Computed values

compound	symmetry	theory	result	measured
Zn2Fe2OTe3	P-4m2, No. 115	r2SCAN shifted to the HSE06 gap	refractive index extrapolated to infinite wavelength 2.90; high-frequency dielectric constant ε∞ 8.43; refractive index at 589 nm 3.45; static electronic birefringence 0.054; birefringence value (Δn) at λ = 589 nm 0.355; direct absorption edge (α = 1 μm⁻¹) 1.61 eV	-
CaMg5Sb4	P-3m1, No. 164	r2SCAN+rVV10 shifted to the HSE06 gap	refractive index extrapolated to infinite wavelength 3.20; high-frequency dielectric constant ε∞ 10.2; refractive index at 589 nm 4.01; static electronic birefringence 0.113; birefringence value (Δn) at λ = 589 nm 0.493; direct absorption edge (α = 1 μm⁻¹) 2.06 eV	-
AgCrSe2	R-3m, No. 166	r2SCAN shifted to the HSE06 gap	refractive index extrapolated to infinite wavelength 2.97; high-frequency dielectric constant ε∞ 8.84; refractive index at 589 nm 3.55; static electronic birefringence 0.079; birefringence value (Δn) at λ = 589 nm 0.133; direct absorption edge (α = 1 μm⁻¹) 1.87 eV	-
K3Bi2(AsO4)3	C2/c	r2SCAN shifted to the HSE06 gap	refractive index extrapolated to infinite wavelength 1.85; high-frequency dielectric constant ε∞ 3.44; refractive index at 589 nm 1.89; static electronic birefringence 0.020; birefringence value (Δn) at λ = 589 nm 0.019; Abbe's number 32	-
LiMo3O8	C2/m, No. 12	r2SCAN+U shifted to the HSE06 gap	refractive index extrapolated to infinite wavelength 2.21; high-frequency dielectric constant ε∞ 4.89; refractive index at 589 nm 2.40; static electronic birefringence 0.064; birefringence value (Δn) at λ = 589 nm 0.158; direct absorption edge (α = 1 μm⁻¹) 2.61 eV	-
rhodonite (CaMn4Si5O15)	-	r2SCAN+U shifted to the HSE06 gap	refractive index extrapolated to infinite wavelength 1.70; high-frequency dielectric constant ε∞ 2.89; refractive index at 589 nm 1.72; static electronic birefringence 0.010; birefringence value (Δn) at λ = 589 nm 0.011; Abbe's number 58	refractive index 1.731 (rhodonite, at 589 nm, middle principal value), size of the birefringence 0.013 (rhodonite, single crystal)
RbPaTe2Cl	P21/m, No. 11	r2SCAN+rVV10 shifted to the HSE06 gap	refractive index extrapolated to infinite wavelength 2.17; high-frequency dielectric constant ε∞ 4.70; refractive index at 589 nm 2.30; static electronic birefringence 0.299; birefringence value (Δn) at λ = 589 nm 0.378; direct absorption edge (α = 1 μm⁻¹) 2.39 eV	-
ScZrV2O6	P1, No. 1	r2SCAN+U shifted to the HSE06 gap	refractive index extrapolated to infinite wavelength 2.36; high-frequency dielectric constant ε∞ 5.56; refractive index at 589 nm 2.40; static electronic birefringence 0.276; birefringence value (Δn) at λ = 589 nm 2.396; direct absorption edge (α = 1 μm⁻¹) 1.80 eV	-
Pr3NS3	Pnma, No. 62	r2SCAN shifted to the HSE06 gap	refractive index extrapolated to infinite wavelength 2.55; high-frequency dielectric constant ε∞ 6.51; refractive index at 589 nm 2.75; static electronic birefringence 0.015; birefringence value (Δn) at λ = 589 nm 0.013; direct absorption edge (α = 1 μm⁻¹) 2.60 eV	-
LaF3	P63/mmc, No. 194	r2SCAN shifted to the HSE06 gap	refractive index extrapolated to infinite wavelength 1.59; high-frequency dielectric constant ε∞ 2.52; refractive index at 589 nm 1.59; static electronic birefringence 0.006; birefringence value (Δn) at λ = 589 nm 0.007; Abbe's number 100	LaF3 (P-3c1): refractive index 1.592 (single crystal, at 1064 nm, 300 K)
Ag6Si2O7	P21, No. 4	r2SCAN shifted to the HSE06 gap	refractive index extrapolated to infinite wavelength 2.13; high-frequency dielectric constant ε∞ 4.53; refractive index at 589 nm 2.27; static electronic birefringence 0.029; birefringence value (Δn) at λ = 589 nm 0.069; direct absorption edge (α = 1 μm⁻¹) 2.33 eV	-
CsB3O5	P212121	r2SCAN shifted to the HSE06 gap	refractive index extrapolated to infinite wavelength 1.57; high-frequency dielectric constant ε∞ 2.45; refractive index at 589 nm 1.58; static electronic birefringence 0.038; birefringence value (Δn) at λ = 589 nm 0.039; Abbe's number 79	size of the birefringence 0.0608 (single crystal, at 532 nm)
γ-glycine (C2H5O2N)	-	r2SCAN+rVV10 shifted to the HSE06 gap	refractive index extrapolated to infinite wavelength 1.61; high-frequency dielectric constant ε∞ 2.59; refractive index at 589 nm 1.62; static electronic birefringence 0.005; birefringence value (Δn) at λ = 589 nm 0.007; Abbe's number 66	-
CsBaCrF6	Imma, No. 74	r2SCAN+U shifted to the HSE06 gap	refractive index extrapolated to infinite wavelength 1.49; high-frequency dielectric constant ε∞ 2.23; refractive index at 589 nm 1.50; static electronic birefringence 0.023; birefringence value (Δn) at λ = 589 nm 0.023; Abbe's number 76	-
UO2F2	R-3m	r2SCAN shifted to the HSE06 gap + spin-orbit coupling	refractive index extrapolated to infinite wavelength 1.68; high-frequency dielectric constant ε∞ 2.82; refractive index at 589 nm 1.70; static electronic birefringence 0.299; birefringence value (Δn) at λ = 589 nm 0.306; Abbe's number 58	-
Li8CeSe6	R-3, No. 148	r2SCAN shifted to the HSE06 gap	refractive index extrapolated to infinite wavelength 2.29; high-frequency dielectric constant ε∞ 5.27; refractive index at 589 nm 2.58; static electronic birefringence 0.037; birefringence value (Δn) at λ = 589 nm 0.061; direct absorption edge (α = 1 μm⁻¹) 2.41 eV	-